Calculated properties

## Sc2ZnO4 spinel
rigid-ion Morse (force field) results
conventional cell volume: 663.3 Å³
number of atoms in the cell: 56

## half-Heusler ErPtBi
DFT-r2SCAN results
conventional cell volume: 297.7 Å³
number of atoms in the cell: 12

## Cs2Te (cesium telluride) (I4_1/amd, no. 141)
DFT-PBE results
conventional cell volume (12 atoms): 1025 Å³

## Th2HfZr3Se6S6 (P1, no. 1)
r2SCAN+rVV10 results
conventional cell volume: 454.3 Å³
number of atoms in the cell: 18
volume per atom: 25.24 Å³

## TaCoSi (Cmcm, no. 63)
PET-OMat-S (machine-learned potential) results
conventional cell volume: 160.0 Å³
number of formula units Z: 4

## PtCoNi2Si8 (P4mm)
PET-OMat-S (machine-learned potential) results
conventional cell volume (12 atoms): 166.5 Å³

## Cu4GaAsO8 (I-4m2, no. 119)
PET-OMat-S (machine-learned potential) results
conventional cell volume: 324.9 Å³
number of formula units Z: 2

## wurtzite-derived Mg2SbN3 (Cmc21)
DFT-r2SCAN results
conventional cell volume (24 atoms): 324.0 Å³
volume per atom: 13.50 Å³

## Li9Cr2F15 (Cm, no. 8)
r2SCAN+U results
conventional cell volume: 489.3 Å³
number of atoms in the cell: 52

## K3Ce2ScSe6 (C2/m)
r2SCAN+rVV10 results
conventional cell volume (Z = 2): 704.4 Å³

## TlCuPdF5 (Imma, no. 74)
r2SCAN+U results
conventional cell volume: 495.4 Å³
number of formula units Z: 4

## pseudocubic cadmium indium selenide
r2SCAN+rVV10 results
conventional cell volume (7 atoms): 200.4 Å³

## wurtzite boron phosphide
DFT-PBEsol results
conventional cell volume: 46.25 Å³
number of atoms in the cell: 4

## Cd4As2Br3 (Pa-3, no. 205)
r2SCANh results
conventional cell volume: 2073 Å³
number of atoms in the cell: 72
volume per atom: 28.79 Å³

## ScGaTe3 (Cmc21)
r2SCAN+rVV10 results
conventional cell volume: 622.7 Å³
number of atoms in the cell: 20
volume per atom: 31.13 Å³

## Cs2LiScCl6 (Fm-3m, no. 225)
r2SCAN+rVV10 results
conventional cell volume (40 atoms): 1053 Å³

## BiRhBr6 (C2, no. 5)
r2SCAN+rVV10 results
conventional cell volume (Z = 2): 492.2 Å³

## NaCl-type tin arsenide
DFT-PBE results
conventional cell volume: 195.5 Å³
number of formula units Z: 4

## In5SnBiSb2Te (P1, no. 1)
r2SCAN+D3(BJ)-ATM results
conventional cell volume (10 atoms): 359.5 Å³
volume per atom: 35.95 Å³

## Pb2STe (P4/nmm, no. 129)
CHGNet 0.3.0 (machine-learned potential) results
conventional cell volume: 255.7 Å³
number of formula units Z: 2

## cubic strontium fluoride (Fm-3m, no. 225)
DFT-r2SCAN results
conventional cell volume: 194.8 Å³
number of formula units Z: 4
volume per atom: 16.23 Å³

## AlB3N4 (P3m1, no. 156)
DFT-PBE results
conventional cell volume: 56.92 Å³
number of formula units Z: 1

## LiCoPO4 (lithium cobalt phosphate) (Cc, no. 9)
DFT-HSE06 results
conventional cell volume: 339.4 Å³
number of atoms in the cell: 28

## Sr2CrAsO6 (Fm-3m, no. 225)
PBE+U results
conventional cell volume: 468.8 Å³
number of formula units Z: 4

## ordered Ba0.8Sr0.2O (I4/m, no. 87)
DFT-r2SCAN results
conventional cell volume (20 atoms): 409.3 Å³

## Ba2MgAu6Si (R-3m, no. 166)
DFT-PBEsol results
conventional cell volume (hexagonal axes): 714.9 Å³
number of formula units Z: 3

## Sr6MgCo2WO14 (P4/n, no. 85)
r2SCAN+U results
conventional cell volume (48 atoms): 616.8 Å³

## ordered GaSb0.25As0.75 (P-43m, no. 215)
LC-ωPBE results
conventional cell volume: 183.5 Å³
number of atoms in the cell: 8

## Sr4Pd3Ga (Pmm2, no. 25)
DFT-r2SCAN results
conventional cell volume (Z = 1): 228.4 Å³

## TlInSe2 (I4/mcm)
HSE06+D3 results
conventional cell volume: 425.0 Å³
number of formula units Z: 4

## PbHfO4 (Cmmm)
DFT-r2SCAN results
conventional cell volume (Z = 2): 159.6 Å³

## BaCu2P4 (Fddd, no. 70)
MACE-MPA-0 (machine-learned potential) results
conventional cell volume: 1190 Å³
number of formula units Z: 8